{"compound": "DyPSe3S", "space_group": "#2", "system": "V(Se) defect, site 2i at 0.07 0.04 0.73", "method": "DD-RSH-CAM", "remark": "further charges may be stable; 4f levels left out", "double donor level (2+/+) above E_v [eV]": 0.44, "double donor level (2+/+) below E_c [eV]": 2.11, "donor level (+/0) above E_v [eV]": 0.70, "donor level (+/0) below E_c [eV]": 1.85}
{"compound": "CaHAsO4·H2O", "space_group": "Pbcn", "system": "interstitial Ca, in the growth that favours it most", "method": "r2SCAN+rVV10 with HSE06 band edges", "remark": "further charges may be stable", "E_f(q = +2, E_F = E_VBM) [eV]": -4.99, "E_f(q = 0, E_F = E_VBM) [eV]": 2.05}
{"compound": "Ba2AsSe5", "space_group": "#8", "method": "r2SCAN+rVV10", "mean energy of the filled selenium 4p states measured from the Fermi level [eV]": -2.95}
{"compound": "InB3Al4N8", "space_group": "#160", "method": "DFT-PBEsol", "cell volume per atom [A^3/atom]": 9.3}
{"compound": "In2AgCu2Pd3", "space_group": "#160", "method": "DFT-PBEsol", "density of states within about 0.2 eV of the Fermi energy [states/eV per atom]": 0.362}
{"compound": "chalcopyrite CuBSe2", "method": "DFT (r2SCAN)", "strong-absorption edge at α = 10 × 10⁴ cm⁻¹ [eV]": 2.712, "reflectivity R(λ = 589 nm) [%]": 29.87, "589 nm refractive index": 3.410, "Im(ñ) at 589 nm": 0.002, "193 nm refractive index": 2.717, "Im(ñ) at 193 nm": 1.726}
{"compound": "Mg3S2Se", "space_group": "#71", "system": "(100)-oriented surface, 7.4 Å film", "method": "hybrid DFT (HSE06)", "VBM depth below vacuum [eV]": 5.80}
{"compound": "Pt3RhSr2Ge4", "space_group": "#115", "method": "DFT (r2SCAN)", "theoretical density [g/cm^3]": 9.90}
{"compound": "GaGeMoO6", "space_group": "#102", "method": "r2SCAN+U", "maximum integrated spin magnetization within an atomic sphere [μ_B]": 0.57, "mean spin-splitting energy over the uppermost 1 eV of the occupied bands [eV]": 0.034, "average spin splitting within 1 eV above the conduction band minimum [eV]": 0.10, "energy change from the most favourable altermagnetic order to the most favourable competing order [meV per magnetic atom]": 6.0}
{"compound": "Ni9MoSi2", "space_group": "#123", "method": "DFT (r2SCAN)", "worst-axis ρ_0λ [×10⁻¹⁶ Ω m²]": 39.7}
{"compound": "PbK2O3", "space_group": "#36", "system": "at 300 K", "method": "DFT (r2SCAN)", "lattice thermal conductivity along the a axis [W/(m·K)]": 1.4, "phonon thermal conductivity along b [W/(m·K)]": 1.2, "κ_L along c [W/(m·K)]": 2.6}
{"compound": "LiGe2P3", "space_group": "Cmc21", "system": "(110) surface", "method": "DFT (r2SCAN)", "γ_surf [J m⁻²]": 0.61}
{"compound": "Pd9Sn2Sb", "space_group": "P4/mmm", "method": "DFT (r2SCAN)", "Sb-site V_zz [×10²¹ V/m²]": 1.96, "antimony electric field gradient (EFG) asymmetry parameter": 0.00, "modulus of the antimony nuclear quadrupole coupling e²Qq/h [MHz]": 25.8, "highest Sb NQR frequency [MHz]": 7.74}
{"compound": "CrMgCaNaSi4O12", "space_group": "#5", "method": "hybrid DFT (HSE06)", "maximum absolute local magnetic moment on Cr (atomic-sphere integration) [μ_B]": 2.47}
{"compound": "Zr4Sr4O11", "space_group": "#6", "method": "DFT (r2SCAN)", "bulk modulus K [GPa]": 140}
{"compound": "CrLi6Br8", "space_group": "#139", "method": "r2SCAN+U", "average on-site plus induced spin moment μ_s per Cr [μ_B]": 4}
{"compound": "Au2MgO4", "space_group": "#88", "method": "r2SCAN+SOC", "undoped Seebeck coefficient α at 900 K (scattering rate ∝ DOS) [μV K⁻¹]": 785}
{"compound": "TiO5S", "space_group": "#62", "method": "hybrid DFT (HSE06)", "theoretical min. direct gap [eV]": 3.71}
{"compound": "ordered CsSrP0.5As0.5", "space_group": "#99", "method": "DFT-PBEsol", "bulk modulus K [GPa]": 20}
{"compound": "Cu3Sb", "space_group": "#139", "method": "DFT-PBEsol", "phonon contribution to the basal-plane electrical resistivity at 300 K [μΩ·cm]": 9.512, "c-axis resistivity due to electron-phonon scattering at 300 K [μΩ·cm]": 10.01, "dimensionless electron–phonon coupling λ_el-ph": 0.485, "mean free path l_e of conduction electrons at 300 K [nm]": 8.903}
{"compound": "WV8Ge", "space_group": "#166", "system": "no spin", "method": "DFT (r2SCAN)", "shear modulus [GPa]": 54.3, "Young's modulus (Y) [GPa]": 150}
{"compound": "IrO3", "space_group": "R-3c", "system": "(11-20) surface", "method": "RPBE", "remark": "relaxed again to a volume 8% larger than its try's", "*OH adsorption energy ΔE from RPBE [eV]": 1.30, "DFT-RPBE adsorption energy of OH relative to that of OOH [eV]": -3.03}
{"compound": "GeAsP", "space_group": "#1", "method": "r2SCAN+rVV10", "E_exf [meV/Å²]": 26.3, "E_exf [meV atom⁻¹]": 111, "vacuum level difference between the two sides of the monolayer [eV]": 0.44, "monolayer thickness t (top to bottom atomic plane) [Å]": 3.21}
{"compound": "Tl2HgI2F2", "space_group": "C2/m", "method": "r2SCAN+rVV10", "CBM effective mass [m0]": 1.70}